Computed values

At the r2SCAN level, TiSi (space group P-6m2) shows a volume of the conventional unit cell of 36.00 Å³, a number of formula units Z of 1 and a volume per atom of 18.00 Å³.
At the PET-MAD-S 1.6 (machine-learned potential) level, tetragonal ordered PbS$_{0.25}$Se$_{0.5}$Te$_{0.25}$ (space group P4mm, #99) shows a volume of the conventional unit cell of 245.5 Å³ and a number of atoms in the cell of 8.
At the HSE06 level, cubic Mo$_3$As (space group Pm-3n, #223) shows a volume of the conventional unit cell of 118.1 Å³ and a number of formula units Z of 2.
At the PBEsol level, triclinic GaInSe$_2$Te$_2$ (space group P1, #1) shows a volume of the conventional unit cell of 338.5 Å³ and a number of formula units Z of 2.
At the r2SCAN level, orthorhombic Y$_4$CN (space group Imma, #74) shows a volume of the conventional unit cell (24 atoms) of 525.1 Å³.
At the PBEsol level, rhombohedral Tl$_2$PbSe$_2$O$_8$ (space group R-3m, #166) shows a volume of the conventional unit cell (hexagonal axes, 39 atoms) of 633.6 Å³.
According to r2SCAN+rVV10, orthorhombic La$_4$NTeSe$_2$ (space group Cmcm, #63) has a volume of the conventional unit cell of 910.4 Å³ and a number of atoms in the cell of 32.
According to r2SCAN, monoclinic NaCa$_{14}$RuO$_{32}$ (space group C2/m, #12) has a volume of the conventional unit cell (96 atoms) of 1202 Å³ and a volume per atom of 12.52 Å³.
At the PET-OMat-S (machine-learned potential) level, rhombohedral Ni$_3$CuLi$_3$O$_8$ (space group R-3m, #166) shows a volume of the conventional unit cell (hexagonal axes) of 420.8 Å³ and a number of atoms in the cell of 45.
At the r2SCAN level, orthorhombic Sn$_2$Pd$_9$Ba$_3$ (space group Immm, #71) shows a volume of the conventional unit cell of 647.6 Å³ and a number of atoms in the cell of 28.
According to PET-OMat-S (machine-learned potential), monoclinic ordered Ta$_{0.5}$Nb$_{1.5}$PN (space group Pm, #6) has a volume of the conventional unit cell (8 atoms) of 110.1 Å³ and a volume per atom of 13.76 Å³.
At the HSE06 level, hexagonal Al$_3$CuLa$_3$Ge$_2$ (space group P-62m, #189) shows a volume of the conventional unit cell (Z = 1) of 203.6 Å³ and a volume per atom of 22.62 Å³.
According to r2SCAN, orthorhombic CuSrO$_2$ (space group Cmmm, #65) has a volume of the conventional unit cell of 105.2 Å³ and a number of atoms in the cell of 8.
According to SevenNet-l3i5 (machine-learned potential), orthorhombic In$_2$Sc$_2$YN$_5$ (space group Cmmm, #65) has a volume of the conventional unit cell of 514.4 Å³ and a number of atoms in the cell of 40.
At the PBEsol level, monoclinic NiPtHf$_2$Si$_2$ (space group P2$_1$/m, #11) shows a volume of the conventional unit cell (Z = 2) of 180.0 Å³.
According to r2SCAN, monoclinic FeMo$_2$Ti$_8$ (space group C2/m, #12) has a volume of the conventional unit cell (Z = 2) of 357.5 Å³.
At the rVV10 level, triclinic PtCoSe$_4$ (space group P1, #1) shows a volume of the conventional unit cell (Z = 4) of 484.1 Å³.
According to PET-MAD-S 1.6 (machine-learned potential), rhombohedral Sr$_2$P (space group R-3m, #166) has a volume of the conventional unit cell (hexagonal axes) of 375.3 Å³ and a number of formula units Z of 3.
According to r2SCAN+rVV10, monoclinic GaSbCl$_6$ (space group Cc, #9) has a volume of the conventional unit cell (32 atoms) of 1059 Å³.
At the PET-MAD-S 1.6 (machine-learned potential) level, ZrWMoN2 (space group Cc) shows a volume of the conventional unit cell (Z = 4) of 244.5 Å³ and a volume per atom of 12.23 Å³.
At the vdW-DF-cx level, 4H-metallic silver (space group P6$_3$/mmc, #194) shows a volume of the conventional unit cell of 68.02 Å³ and a number of atoms in the cell of 4.
According to PET-OMat-S (machine-learned potential), zinc-blende tin monocarbide has a volume of the conventional unit cell of 131.3 Å³ and a number of atoms in the cell of 8.
According to r2SCAN+U, monoclinic CdCu$_8$Sr$_{15}$O$_{24}$ (space group C2, #5) has a volume of the conventional unit cell (Z = 2) of 1377 Å³.
According to r2SCAN+rVV10, LuAuSn (space group F-43m) has a volume of the conventional unit cell of 283.9 Å³ and a number of atoms in the cell of 12.
At the r2SCAN level, rhombohedral YSc$_3$O$_6$ (space group R-3, #148) shows a volume of the conventional unit cell (hexagonal axes) of 764.5 Å³, a number of atoms in the cell of 60 and a volume per atom of 12.74 Å³.
At the r2SCAN+rVV10 level, rhombohedral Si$_6$O$_9$N$_2$ (space group R-3c, #167) shows a volume of the conventional unit cell (hexagonal axes, 102 atoms) of 1307 Å³ and a volume per atom of 12.81 Å³.
At the PBE level, rhombohedral MnCdS$_2$ (space group R3m, #160) (remark: not the ground state) shows a volume of the conventional unit cell (hexagonal axes, 12 atoms) of 288.7 Å³.
At the r2SCAN level, Sr3MgO (space group Pm-3m) shows a volume of the conventional unit cell (5 atoms) of 149.3 Å³.
According to r2SCAN, tetragonal Zn$_2$PdZr$_2$ (space group P4/mbm, #127) has a volume of the conventional unit cell (10 atoms) of 176.9 Å³ and a volume per atom of 17.69 Å³.
According to PBEsol, CoAlSi (space group Pnma) has a volume of the conventional unit cell of 158.6 Å³ and a number of atoms in the cell of 12.
At the rVV10 level, trigonal PbH$_2$S$_2$ (space group P-3m1, #164) shows a volume of the conventional unit cell (Z = 1) of 106.1 Å³.
At the r2SCAN+rVV10 level, rhombohedral H$_4$BrI$_3$ (space group R3, #146) shows a volume of the conventional unit cell (hexagonal axes, 24 atoms) of 653.8 Å³ and a volume per atom of 27.24 Å³.